First-principles data

r2SCAN predicts that Hf2TaWNi2Si6 (Cm) has an average distance from the Ta site to its 10 nearest neighbors of 2.630 Å.